r2SCAN+U and HSE06 predicts that nickelaustinite CaNi(AsO₄)(OH) has a largest shear thickness coupling k2 of 0.1 %, a largest clamped film e31f of 0.07 C/m² and a largest harvesting figure of 0.06 GPa.